Calculated properties

Formula, Symmetry, Method, Result
LaAu4Ge2, No. 136, r²SCAN, E_hull 61 meV per atom; E_coh per atom 4.04 eV per atom; density of states at the Fermi energy 0.39 per eV per atom; bare Sommerfeld coefficient 6.37 mJ/(mol K²); density ρ 12.72 g cm⁻³; SOC-corrected formation energy -0.423 eV per atom
Ce3V2N6, No. 139, r²SCAN, E_hull 0.0 meV per atom; E_coh per atom 6.13 eV per atom; density of states at the Fermi energy 0.40 per eV per atom; bare Sommerfeld coefficient 10.4 mJ/(mol K²); density ρ 7.11 g cm⁻³
Sc7Cu2Se2, No. 44, r²SCAN, E_hull 7 meV per atom; E_coh per atom 4.50 eV per atom; density of states at the Fermi energy 0.70 per eV per atom; bare Sommerfeld coefficient 18.1 mJ/(mol K²); density ρ 4.47 g cm⁻³
La3IrIn3Si2, No. 189, r²SCAN, E_hull 93 meV per atom; E_coh per atom 4.70 eV per atom; density of states at the Fermi energy 0.27 per eV per atom; bare Sommerfeld coefficient 5.67 mJ/(mol K²); density ρ 7.70 g cm⁻³; SOC-corrected formation energy -0.758 eV per atom
PuRhGa, No. 189, r²SCAN, E_hull 0.0 meV per atom; E_coh per atom 4.61 eV per atom; density of states at the Fermi energy 1.06 per eV per atom; bare Sommerfeld coefficient 7.50 mJ/(mol K²); density ρ 12.12 g cm⁻³; SOC-corrected formation energy -0.790 eV per atom
YGeSb, No. 63, r²SCAN, E_hull 142 meV per atom; E_coh per atom 4.31 eV per atom; density of states at the Fermi energy 0.25 per eV per atom; bare Sommerfeld coefficient 1.80 mJ/(mol K²); density ρ 6.49 g cm⁻³; SOC-corrected formation energy -0.791 eV per atom
La3Cu2Ag4, No. 12, r²SCAN, E_hull 25 meV per atom; E_coh per atom 3.69 eV per atom; density of states at the Fermi energy 0.66 per eV per atom; bare Sommerfeld coefficient 14.04 mJ/(mol K²); density ρ 7.65 g cm⁻³
TmRh3C, Pm-3m, r²SCAN, E_hull 30 meV per atom; density of states at the Fermi energy 0.08 per eV per atom; bare Sommerfeld coefficient 0.95 mJ/(mol K²); density ρ 11.61 g cm⁻³
HfTaNb6, No. 38, r²SCAN, E_hull 38 meV per atom; E_coh per atom 6.58 eV per atom; density of states at the Fermi energy 1.35 per eV per atom; bare Sommerfeld coefficient 25.44 mJ/(mol K²); density ρ 10.29 g cm⁻³; SOC-corrected formation energy 0.033 eV per atom
La4Mg5Ge6, No. 36, r²SCAN, E_hull 0.0 meV per atom; E_coh per atom 3.92 eV per atom; density of states at the Fermi energy 0.08 per eV per atom; bare Sommerfeld coefficient 3.0 mJ/(mol K²); density ρ 4.99 g cm⁻³
V4Ir5Zn, No. 123, r²SCAN, E_hull 30 meV per atom; E_coh per atom 6.10 eV per atom; density of states at the Fermi energy 0.64 per eV per atom; bare Sommerfeld coefficient 15.2 mJ/(mol K²); density ρ 14.86 g cm⁻³; SOC-corrected formation energy -0.522 eV per atom
Y2CoAu, No. 38, r²SCAN, E_hull 106 meV per atom; E_coh per atom 4.55 eV per atom; density of states at the Fermi energy 0.61 per eV per atom; bare Sommerfeld coefficient 5.80 mJ/(mol K²); density ρ 8.04 g cm⁻³; SOC-corrected formation energy -0.477 eV per atom
Ca3MnNi8, No. 160, r²SCAN, E_hull 37 meV per atom; E_coh per atom 4.00 eV per atom; density of states at the Fermi energy 0.63 per eV per atom; bare Sommerfeld coefficient 17.9 mJ/(mol K²); density ρ 6.24 g cm⁻³
ScMgPd, No. 63, r²SCAN, E_hull 2 meV per atom; E_coh per atom 3.90 eV per atom; density of states at the Fermi energy 0.68 per eV per atom; bare Sommerfeld coefficient 4.83 mJ/(mol K²); density ρ 5.13 g cm⁻³
RhGaGe, F-43m, r²SCAN, E_hull 121 meV per atom; E_coh per atom 4.43 eV per atom; density of states at the Fermi energy 0.55 per eV per atom; bare Sommerfeld coefficient 3.93 mJ/(mol K²); density ρ 8.07 g cm⁻³
ZrTa4Nb, No. 164, r²SCAN, E_hull 98 meV per atom; E_coh per atom 7.23 eV per atom; density of states at the Fermi energy 1.41 per eV per atom; bare Sommerfeld coefficient 19.86 mJ/(mol K²); density ρ 13.45 g cm⁻³; SOC-corrected formation energy 0.088 eV per atom
Ca3Ni7C2, No. 166, r²SCAN, E_hull 23 meV per atom; E_coh per atom 4.65 eV per atom; density of states at the Fermi energy 0.31 per eV per atom; bare Sommerfeld coefficient 8.8 mJ/(mol K²); density ρ 5.89 g cm⁻³
ZrAuZnGa, Pmmm, r²SCAN, E_hull 66 meV per atom; E_coh per atom 3.83 eV per atom; density of states at the Fermi energy 0.44 per eV per atom; bare Sommerfeld coefficient 4.12 mJ/(mol K²); density ρ 10.17 g cm⁻³; SOC-corrected formation energy -0.486 eV per atom
Na2Cu2SnS4, C2/m, r²SCAN, E_hull 40 meV per atom; E_coh per atom 3.51 eV per atom; density of states at the Fermi energy 0.03 per eV per atom; bare Sommerfeld coefficient 0.63 mJ/(mol K²); density ρ 4.03 g cm⁻³; SOC-corrected formation energy -0.732 eV per atom
Ca2AgZnN, No. 11, r²SCAN, E_hull 50 meV per atom; E_coh per atom 3.21 eV per atom; density of states at the Fermi energy 0.33 per eV per atom; bare Sommerfeld coefficient 3.85 mJ/(mol K²); density ρ 4.50 g cm⁻³
ordered Hf0.5Ti1.5Sb, No. 107, r²SCAN, E_hull 22 meV per atom; E_coh per atom 4.80 eV per atom; density of states at the Fermi energy 0.67 per eV per atom; bare Sommerfeld coefficient 4.74 mJ/(mol K²); density ρ 8.01 g cm⁻³; SOC-corrected formation energy -0.547 eV per atom
PaSnN, No. 129, r²SCAN, E_hull 3 meV per atom; E_coh per atom 6.06 eV per atom; density of states at the Fermi energy 0.76 per eV per atom; bare Sommerfeld coefficient 5.37 mJ/(mol K²); density ρ 9.90 g cm⁻³; SOC-corrected formation energy -1.278 eV per atom
NiRh4Al5, No. 123, r²SCAN, E_hull 11 meV per atom; E_coh per atom 5.50 eV per atom; density of states at the Fermi energy 0.33 per eV per atom; bare Sommerfeld coefficient 7.8 mJ/(mol K²); density ρ 7.77 g cm⁻³
Mn3Pd3Pt2, No. 65, r²SCAN, E_hull 8 meV per atom; E_coh per atom 4.72 eV per atom; density of states at the Fermi energy 0.41 per eV per atom; bare Sommerfeld coefficient 7.76 mJ/(mol K²); density ρ 12.25 g cm⁻³; SOC-corrected formation energy -0.540 eV per atom